Simulation summary

zirconium sulfide (Zr$_{2}$S) (No. 164); PET-OMAD-S (machine-learned potential); entropy at 298.15 K: 86.34 J/(mol K)